Simulation summary

crystal  space group  method  result
tetragonal V2Te  P4/nmm, tetragonal  r2SCAN+rVV10  layer thickness between outermost atomic planes 7.12 Å; strain ε of the layer when freed from the bulk 0.0 %; interlayer d-spacing of the bulk 10.50 Å; shortest interlayer contact 4.09 Å
CaSbS2F  P4/nmm  r2SCAN+rVV10  layer thickness between outermost atomic planes 10.27 Å; strain ε of the layer when freed from the bulk 0.0 %; interlayer d-spacing of the bulk 13.56 Å; shortest interlayer contact 3.48 Å
rhombohedral BaSrCuZn  R3m, rhombohedral  r2SCAN+rVV10  layer thickness between outermost atomic planes 4.08 Å; strain ε of the layer when freed from the bulk 0.4 %; interlayer d-spacing of the bulk 8.18 Å; shortest interlayer contact 4.73 Å
rhombohedral La4Ir2Ag  R-3m, rhombohedral  r2SCAN+rVV10  layer thickness between outermost atomic planes 10.26 Å; strain ε of the layer when freed from the bulk 0.2 %; interlayer d-spacing of the bulk 13.86 Å; shortest interlayer contact 4.34 Å
tetragonal germanium monosulfide  P4/nmm, tetragonal  r2SCAN+rVV10  layer thickness between outermost atomic planes 2.41 Å; strain ε of the layer when freed from the bulk 0.8 %; interlayer d-spacing of the bulk 5.62 Å; shortest interlayer contact 3.21 Å
monoclinic Ag4Br5F2  C2/m, monoclinic  r2SCAN+rVV10  layer thickness between outermost atomic planes 7.37 Å; strain ε of the layer when freed from the bulk -0.3 %; interlayer d-spacing of the bulk 10.50 Å; shortest interlayer contact 3.28 Å
trigonal Ni2PdTe6  P-31m, trigonal  r2SCAN+rVV10  layer thickness between outermost atomic planes 2.76 Å; strain ε of the layer when freed from the bulk -2.8 %; interlayer d-spacing of the bulk 5.24 Å; shortest interlayer contact 3.34 Å
TaSb3S8  R-3m  r2SCAN+rVV10  layer thickness between outermost atomic planes 3.09 Å; strain ε of the layer when freed from the bulk 0.0 %; interlayer d-spacing of the bulk 5.93 Å; shortest interlayer contact 3.58 Å
tetragonal MnFeS2  P-4m2, tetragonal  r2SCAN+rVV10  layer thickness between outermost atomic planes 2.55 Å; strain ε of the layer when freed from the bulk -1.7 %; interlayer d-spacing of the bulk 4.77 Å; shortest interlayer contact 3.64 Å
AgAuCl4  C2/c  r2SCAN+rVV10  layer thickness between outermost atomic planes 3.02 Å; interlayer d-spacing of the bulk 5.48 Å; shortest interlayer contact 3.41 Å
monoclinic TaTeSe  P2_1/m, monoclinic  r2SCAN+rVV10  layer thickness between outermost atomic planes 3.65 Å; interlayer d-spacing of the bulk 6.71 Å; shortest interlayer contact 3.79 Å
monoclinic C2H9BKN  P2_1/c, monoclinic  r2SCAN+rVV10  layer thickness between outermost atomic planes 9.57 Å; interlayer d-spacing of the bulk 10.60 Å; shortest interlayer contact 2.42 Å